Computed values

| formula | symmetry | theory | remark | calculated G₀W₀ quasiparticle gap (excitonic effects neglected) [eV] |
|---|---|---|---|---|
| cesium neodymium cadmium telluride CsNdCdTe3 | Cmcm | G₀W₀@r²SCAN, before the exciton | 4f levels left out | 2.84 |
| B2 F2 O3 Sr1 | P321 | G₀W₀@r²SCAN, before the exciton | - | 10.65 |
| silver niobium oxide AgNbO3 | R3c | G₀W₀@r²SCAN, before the exciton | - | 3.64 |